DFT results

monoclinic Cs$_2$Rb$_3$Sr$_2$Ta$_2$O$_8$F$_3$ [No. 5] was studied in r²SCAN, where its formation energy equals -2.9 eV/atom. Within r2SCAN+U, a random alloy of LaV0.75Cr0.25O3 [Pnma] is found to have a formation energy of -3.2 eV/atom. monoclinic Tl$_2$CeNdS$_4$ [No. 10] was studied in r2SCAN+rVV10, where its formation energy equals -1.7 eV/atom. Within r2SCAN+U, orthorhombic BaV$_{10}$O$_{15}$ [No. 64] is found to have a formation energy of -2.6 eV/atom. Within r²SCAN, NiFeTe3 [P-6c2] is found to have a formation energy of -0.1 eV/atom. Sr3Ni4Sb4 [I-43m] was studied in r²SCAN, where its formation energy equals -0.6 eV/atom. Within rVV10, MoWSe2Te2 [P3m1] is found to have a formation energy of -0.3 eV/atom. tetragonal Au$_5$Al [No. 123] was studied in MS-B86bl, where its formation energy equals -0.2 eV/atom. Within SevenNet-0 (machine-learned potential), triclinic Lu$_2$ScAuO$_6$ [No. 2] is found to have a formation energy of -2.8 eV/atom. trigonal Gd$_2$CBr$_2$ [No. 164] was studied in r2SCAN+rVV10, where its formation energy equals -1.5 eV/atom. Within r²SCAN, trigonal Cd$_2$HgZn$_3$O$_6$ [No. 156] is found to have a formation energy of -1.2 eV/atom. hexagonal Ti$_6$Cr$_6$Ge$_5$Sb [No. 189] was studied in r²SCAN, where its formation energy equals -0.4 eV/atom. monoclinic FeMnPtPd$_2$Ni$_3$ [No. 6] was studied in AM05 (remark: doubtful: it includes the strain energy of another functional's geometry), where its formation energy equals 0.0 eV/atom. rhombohedral ZrTiN$_2$ [No. 166] was studied in r2SCAN+D3(BJ)-ATM, where its formation energy equals -2.0 eV/atom. tetragonal La$_2$SbO [No. 129] was studied in r2SCAN+rVV10, where its formation energy equals -2.4 eV/atom. Mg2HgZnTe4 [R3m] was studied in r²SCAN, where its formation energy equals -0.7 eV/atom.